Simulation summary

| Compound | Space group | Method | Result |
|---|---|---|---|
| A15 SnZr3 | Pm-3n, #223 | r2SCAN | unit cell volume 179.1 Å³; number of atoms in the cell 8 |
| Lu2NbO6H | P2/c, #13 | r2SCAN | unit cell volume (Z = 4) 448.4 Å³; volume per atom 11.21 Å³ |
| NiB | P63/mmc | r²SCAN+rVV10 | unit cell volume 33.39 Å³; number of atoms in the cell 4 |
| V3Ti2C5 | C2/m, #12 | r2SCAN | unit cell volume (Z = 2) 187.2 Å³; volume per atom 9.360 Å³ |
| C18H11BF5NO | P-1, #2 | r²SCAN+rVV10 | unit cell volume (Z = 2) 723.7 Å³ |
| löllingite-type ruthenium diarsenide | - | PBEsol | unit cell volume (6 atoms) 99.24 Å³ |
| ZnNi6Co2 | Immm, #71 | r2SCAN | unit cell volume 194.2 Å³; number of atoms in the cell 18 |
| Mo4S5Te3 | Pm, #6 | PBE+D3(BJ) | unit cell volume 237.2 Å³; number of formula units Z 1; volume per atom 19.77 Å³ |
| CrW2Ta2Mn | C2/m, #12 | PBEsol | unit cell volume 180.7 Å³; number of atoms in the cell 12; volume per atom 15.06 Å³ |
| PbAu3Ge | P4mm, #99 | PBE | unit cell volume (5 atoms) 110.2 Å³ |
| Bi2TlF7 | Cmmm, #65 | r²SCAN+rVV10 | unit cell volume 373.6 Å³; number of formula units Z 2 |
| half-Heusler MgAuSn | F-43m | PBEsol | unit cell volume (12 atoms) 264.9 Å³ |
| Al2Mn6Y3 | I-42m, #121 | PBE | unit cell volume 788.9 Å³; number of atoms in the cell 44; volume per atom 17.93 Å³ |
| ZrSn2S2Se4 | P3m1 | MACE-MPA-0+D3(BJ) (machine-learned potential) | unit cell volume (Z = 1) 219.3 Å³; volume per atom 24.37 Å³ |
| NbTaCN | C2, #5 | PBEsol | unit cell volume (32 atoms) 346.6 Å³; volume per atom 10.83 Å³ |
| Hg2SSe | Pmc2_1, #26 | PET-MAD-S 1.6 (machine-learned potential) | unit cell volume 223.6 Å³; number of formula units Z 2 |
| ScNa4O2F3 | P6_3mc, #186 | r2SCAN | unit cell volume (20 atoms) 237.4 Å³ |
| W2BiErO9 | Pnma, #62 | rVV10 | unit cell volume 730.1 Å³; number of atoms in the cell 52 |
| gold oxychloride | P2_1/c, #14 | r²SCAN+rVV10 | unit cell volume 228.5 Å³; number of atoms in the cell 12 |
| VTi4C5 | R-3m, #166 | r2SCAN | unit cell volume (hexagonal axes) 295.8 Å³; number of formula units Z 3; volume per atom 9.860 Å³ |
| AlNi2Mg | Fm-3m, #225 | EAM (force field) | unit cell volume 247.4 Å³; number of formula units Z 4; volume per atom 15.46 Å³ |
| TlCoIO6 | P312 | r²SCAN+U | unit cell volume 110.7 Å³; number of atoms in the cell 9 |
| FeY6Sb2 | P-62m, #189 | r2SCAN | unit cell volume 247.8 Å³; number of atoms in the cell 9; volume per atom 27.53 Å³ |
| In3AgCa4 | P4/mmm, #123 | r2SCAN | unit cell volume 219.8 Å³; number of formula units Z 1 |